## hexagonal GeNi2Ti in P63/mmc
r2SCAN meta-GGA results
net magnetic moment: 0.00 μB per formula unit

## rhombohedral AgCl6Li2Pu in R3
r2SCAN meta-GGA results
magnetic moment: 5.0 μB per formula unit